{"formula": "Sn3As2SeS5", "sg": "P1, triclinic", "case": "+0.5% isotropic strain within the (010) plane", "xc": "GGA-PBEsol", "lowest zone-center optical phonon frequency (negative if imaginary) [cm⁻¹]": 36.65}
{"formula": "NbCuO3", "sg": "P21/c, monoclinic", "case": "+1.6% equibiaxial strain in (100), other strain components zero", "xc": "MACE-MPA-0 (machine-learned potential)", "strain energy E_s [meV per atom]": 5.458, "half-trace of the in-plane stress tensor (compression negative) [GPa]": 4.457}
{"formula": "wurtzite-derived Zn2PN3", "case": "+2% equibiaxial strain in (010), other strain components zero", "xc": "GGA-PBEsol", "lowest zone-center optical phonon frequency (negative if imaginary) [cm⁻¹]": 123.8, "average high-frequency dielectric constant": 5.561, "directionally averaged long-wavelength refractive index": 2.358}
{"formula": "HoNaS2", "sg": "R-3m, rhombohedral", "case": "hole carriers", "xc": "HSE", "peak τ-scaled power factor σS²/τ at 300 K [×10¹⁰ W/(m K² s)]": 18, "peak τ-scaled power factor σS²/τ at 600 K [×10¹⁰ W/(m K² s)]": 45, "peak τ-scaled power factor σS²/τ at 900 K [×10¹⁰ W/(m K² s)]": 69}
{"formula": "Rh2ScYTe2(110) surface", "sg": "I-42d, tetragonal", "xc": "r2SCAN+rVV10", "remark": "about 0.3 eV more on a face of like energy", "VBM depth below vacuum (semi-local functional) [eV]": 3.52, "E_vac − E_CBM (semilocal DFT) [eV]": 2.73}
{"formula": "Pt8V(100) surface", "sg": "I4/mmm, tetragonal", "case": "terminated by Pt over 2 Pt", "xc": "r²SCAN", "displacement of surface platinum atoms away from the middle of the slab [angstrom]": -0.17}
{"formula": "RhPb2F7", "sg": "P21/c, monoclinic", "xc": "r²SCAN", "shortest Rh–F bond length [angstrom]": 1.96, "shortest Pb–F bond length [angstrom]": 2.36}
{"formula": "ZrSiO4", "sg": "I41/amd", "case": "Y on Zr's site next to a vacancy of O", "xc": "HSE", "(+1/-1) defect level above the top of the valence band [eV]": 3.67, "(+1/-1) defect level below the bottom of the conduction band [eV]": 2.78}
{"formula": "K3NS2O6·H2O(010) surface", "sg": "P-1, triclinic", "case": "terminated by OH over O, from the bulk band edges", "xc": "HSE", "surface ionisation energy [eV]": 6.66}
{"formula": "NpPb2KO6", "sg": "C2/m, monoclinic", "xc": "r²SCAN", "3p-projected electron count per K site in the occupied bands": 6.0, "band center ε_3p − E_VBM of occupied K states [eV]": -11.75, "6s-projected electron count per Pb site in the occupied bands": 1.8, "band center ε_6s − E_VBM of occupied Pb states [eV]": -5.42, "6p-projected electron count per Pb site in the occupied bands": 0.9, "band center ε_6p − E_VBM of occupied Pb states [eV]": -2.38}
{"formula": "TbSmNa2Se4", "sg": "P2/m, monoclinic", "xc": "r2SCAN+rVV10", "mean Na Bader volume [Å3]": 9.5, "mean Sm Bader volume [Å3]": 18.3, "mean Tb Bader volume [Å3]": 16.9, "mean Se Bader volume [Å3]": 37.8}
{"formula": "Zn2RhV5", "sg": "P-4m2, tetragonal", "xc": "r²SCAN", "D(E) averaged from about 0.2 eV below to about 0.2 eV above E_F [states/eV per atom]": 1.122}
{"formula": "LiSiBO4", "sg": "I-4, tetragonal", "xc": "r²SCAN", "3p-projected electron count per Si site in the occupied bands": 0.9, "band center ε_3p − E_VBM of occupied Si states [eV]": -4.40, "2p-projected electron count per B site in the occupied bands": 1.1, "band center ε_2p − E_VBM of occupied B states [eV]": -5.30, "2p-projected electron count per O site in the occupied bands": 5.1, "band center ε_2p − E_VBM of occupied O states [eV]": -2.57}
{"formula": "kieserite (MgSO4·H2O)", "case": "T = 300 K", "xc": "r²SCAN", "heat capacity at constant volume (C_v) [MJ/(m³ K)]": 2.33}
{"formula": "LiNbO3-type zinc metagermanate", "sg": "R3c, rhombohedral", "case": "samarium at the zinc position", "xc": "HSE", "remark": "4f levels left out", "(+1/0) defect level above the top of the valence band [eV]": 3.67, "(+1/0) defect level below the bottom of the conduction band [eV]": 0.01}
{"formula": "Al5IrMg", "sg": "P4/mmm, tetragonal", "xc": "r²SCAN", "magnesium electric field gradient (V_zz) [×10²¹ V/m²]": 0.20, "(V_xx − V_yy)/V_zz at the Mg site": 0.00, "magnitude of the Mg quadrupole coupling constant [MHz]": 0.962, "highest zero-field quadrupole resonance frequency of the Mg nuclei [MHz]": 0.289}
{"formula": "Cs2NaAlP2", "sg": "Ibam", "xc": "r2SCAN+rVV10", "electron effective mass m* [mₑ]": 0.61}
{"formula": "ZnSe(001) contacted by ScGe", "xc": "r²SCAN", "interface energy [J m⁻²]": -0.67}
{"formula": "CuY2Ge4O12", "sg": "P-1, triclinic", "xc": "r²SCAN", "site-resolved magnetic moment (Cu) [μ_B]": 0.71}
{"formula": "U3NaK4O12", "sg": "Im-3m, cubic", "xc": "HSE", "computed energy gap [eV]": 0.00}
{"formula": "OsU3Cs2O12", "sg": "R-3m, rhombohedral", "xc": "r²SCAN", "net magnetization [Bohr magnetons per atom]": 0.00}
{"formula": "Ga2CaAs2", "sg": "R-3m, rhombohedral", "case": "free carriers (electrons)", "xc": "HSE06 with spin–orbit coupling", "absolute Seebeck coefficient S(T = 900 K) at doping level N = 1e+18 cm⁻³ [μV/K]": -64, "absolute Seebeck coefficient S(T = 900 K) at doping level N = 1e+19 cm⁻³ [μV/K]": -335, "absolute Seebeck coefficient S(T = 900 K) at doping level N = 1e+20 cm⁻³ [μV/K]": -225, "absolute Seebeck coefficient S(T = 900 K) at doping level N = 1e+21 cm⁻³ [μV/K]": -104}
{"formula": "Ni5Cu5Mn2", "sg": "Pmm2, orthorhombic", "case": "superlattice with a 1 + 1 repeat", "xc": "r2SCAN+rVV10", "remark": "not the ground state; doubtful: it includes the strain energy of another functional's geometry", "E_form [eV atom⁻¹]": 0.00}
{"formula": "BiIn5Mg2(100) surface", "sg": "Pbam, orthorhombic", "case": "film thickness 6.8 Å", "xc": "HSE", "D(E) averaged from about 0.2 eV below to about 0.2 eV above E_F [states/eV per atom]": 0.344}
{"formula": "inverse spinel nickel ferrite", "sg": "Imma, orthorhombic", "xc": "BLYP", "local spin moment on Ni [μ_B]": 1.39, "local spin moment on Fe [μ_B]": 3.54, "lab value": "NiFe2O4 (Fd-3m): ordered moment = 4.73 μB (for Fe, octahedral site, neutron diffraction); NiFe2O4 (inverse spinel, Fd-3m): ordered moment = 2.22 μB (for Ni, octahedral B site, neutron diffraction)"}
{"formula": "monoclinic ruthenium tetraphosphide", "xc": "r²SCAN", "mean Bader effective charge Q_B of Ru [e]": 0.20, "mean Bader effective charge Q_B of P [e]": -0.05}
{"formula": "BaCr2As2", "sg": "I4/mmm", "xc": "r²SCAN", "second-order elastic constant C11 [GPa]": 92.4, "second-order elastic constant C12 [GPa]": 30.7, "second-order elastic constant C13 [GPa]": 42.6, "second-order elastic constant C33 [GPa]": 77.4, "second-order elastic constant C44 [GPa]": 37.8, "second-order elastic constant C66 [GPa]": 31.9}
{"formula": "B2 TlTb", "xc": "r2SCAN+rVV10", "remark": "4f moments left out", "net magnetization [Bohr magnetons per atom]": 0.00}
{"formula": "SnTiO4", "sg": "I41md, tetragonal", "case": "tin vacancy", "xc": "r2SCAN with HSE06 band edges", "remark": "further charges may be stable", "number of unpaired electrons (q = +1)": 1, "number of unpaired electrons (q = -4)": 0.00}
{"formula": "orthorhombic PtGeSe(100) on cubic Si(100), fit 2", "xc": "r2SCAN+rVV10", "work of interfacial separation [J m⁻²]": 2.15, "shortest distance across the interface [angstrom]": 2.33, "interface dipole Δ [eV]": 0.0970}
{"formula": "Sr3O2Cl2", "sg": "C2/m, monoclinic", "xc": "r2SCAN with spin–orbit coupling", "spin splitting of the valence band [meV]": 0.00, "k-linear spin-splitting coefficient of the valence band [eV Å]": 0.00, "spin-orbit-induced spin splitting in the conduction band [meV]": 0.00, "CB spin-splitting coefficient α [eV Å]": 0.00}
{"formula": "PaCr2LiO8", "sg": "I-4m2, tetragonal", "xc": "r²SCAN", "E_above_hull [meV per atom]": 85, "cohesive energy of the solid [eV atom⁻¹]": 5.64, "crystal density [g/cc]": 5.11, "DFT+SOC formation energy [eV atom⁻¹]": -2.509}